4H-silicon carbide, Ta at an interstitial site by r2SCAN with HSE06 band edges → no. of unpaired e⁻ (charge +5) 0.00, no. of unpaired e⁻ (charge +4) 1, no. of unpaired e⁻ (charge +3) 0.00, no. of unpaired e⁻ (charge +2) 1, no. of unpaired e⁻ (charge 0) 1, no. of unpaired e⁻ (charge -1) 0.00
Ca2SbH (P4/nmm) by r2SCAN+rVV10 → calculated density 3.74 g/cm³, formation energy ΔE_cp relative to the most competing phases 16 meV/atom, atomisation energy per atom 3.46 eV atom⁻¹
KMg4Mn6O15 (Im-3m) by r2SCAN+U → N_3d(E_F) of Mn in states/(eV·Mn atom) 0.094, N_2p(E_F) of O in states/(eV·O atom) 0.036
Sn2S3Te (C2/m), sheet, 1 layer by rVV10 → cleavage energy 0.37 J m-2
triclinic TlRuO4 (P-1, #2) by r2SCAN+U → net spin moment 0.00 Bohr magnetons per atom
ScPtAs (F-43m) by r2SCAN → N_3d(E_F) of Sc in states/(eV·Sc atom) 0.007, N_5d(E_F) of Pt in states/(eV·Pt atom) 0.00, N_4s(E_F) of As in states/(eV·As atom) 0.00, N_4p(E_F) of As in states/(eV·As atom) 0.002
tetragonal Er2RuIn (P4/mmm, #123) by r2SCAN → incompressibility 87 GPa
Pd7InP2Te2 (I4/mmm) by r2SCAN → spectral reflectance R(λ) at 450 nm 64 %, spectral reflectance R(λ) at 550 nm 69 %, spectral reflectance R(λ) at 633 nm 70 %, spectral reflectance R(λ) at 650 nm 70 %
monoclinic yttrium indium oxide (Cm, #8) by EV93 (remark: doubtful) → direction-averaged hole mass m_h (harmonic mean) 3.981 m₀
rhombohedral Cs3(CO3)F (R-3c, #167) by r2SCAN+rVV10 → net spin moment 0.00 Bohr magnetons per atom
cubic TaNiSi (F-43m, #216) by r2SCAN → incompressibility 203 GPa
orthorhombic Cu3Ag2Au3 (Immm, #71) by r2SCAN → free-carrier plasma frequency 7.65 eV, rms electron group velocity at E_F 11.3 ×10⁵ m/s, interconnect figure of merit ρλ 9.93 ×10⁻¹⁶ Ω m², min. plasma freq. 7.53 eV, plasma frequency along the direction where it is highest 7.82 eV, product of bulk resistivity and mean free path (ρ_0λ) along the optimal axis 9.54 ×10⁻¹⁶ Ω m²
La2NiBi (Pnma) by r2SCAN+rVV10 (remark: metallic, and in good metals electrons carry most of the heat) → ratio of bulk modulus to shear modulus 1.83, v_l 3.41 km/s, transverse elastic wave velocity v_t 1.91 km/s, mean acoustic wave velocity 2.13 km/s, Debye temperature T_D 207 K, κ_min 0.43 W m-1 K-1
monoclinic Cd2(SO4)(OH)2 (C2/c, #15), Li substituting for Cd by DD-RSH-CAM (remark: further charges may be stable) → trap level E_t − E_v (0/−1) 2.61 eV, trap depth E_c − E_t (0/−1) 4.31 eV
rhombohedral Ti3N2Cl2 (R-3m, #166), (0001) surface plane by r2SCAN → work function 4.23 eV
hexagonal Zr4AuC2P (P-6m2, #187) by r2SCAN → lightness in the CIE L*a*b* color space 68, redness (a*) -6, CIE b* -7, C* (CIELAB color) 9
trigonal LaYSiN2O2 (P3m1, #156) by r2SCAN → volume 16.6 Å^3/atom
tetragonal V2NiGe (P4/mmm, #123) by r2SCAN → first-neighbor distance r(Ni–Ge) 2.53 Å, nearest-neighbour V–V distance 2.53 Å
orthorhombic NaCaAs (Pnma, #62) by r2SCAN → first-neighbor distance r(Na–As) 2.91 Å, first-neighbor distance r(Ca–As) 3.06 Å
praseodymium indate perovskite, self-trapped electron polaron by r2SCAN (remark: no self-trapped carrier was found) → self-trapping energy 0.00 eV
alpha-quartz silica (P3221, #154), Mg–Ga complex (Mg_{Si}–Ga_{Si}) by HSE06 (remark: the host may rearrange around Mg_Si(0)) → binding energy (isolated defects minus complex) for Ga_{Si} (q = 0) + Mg_{Si} (q = 0) → (Ga_{Si}–Mg_{Si}) (q = 0) 2.37 eV, binding energy (isolated defects minus complex) for Ga_{Si} (q = -1) + Mg_{Si} (q = 0) → (Ga_{Si}–Mg_{Si}) (q = -1) 1.13 eV
Li11Co2O8 (Pmm2) by r2SCAN+U → energy above hull (E_hull) 35 meV/atom, calculated density 2.76 g/cm³
trigonal MgPtSn2 (P3m1, #156) by r2SCAN → volume 24.4 Å^3/atom
CdGeAs2 (110) grown on HoN (100) by r2SCAN+rVV10 with HSE06 band edges (remark: 4f levels left out) → ΔE_v (CdGeAs2 relative to HoN) 0.13 eV, ΔE_c (CdGeAs2 relative to HoN) -0.24 eV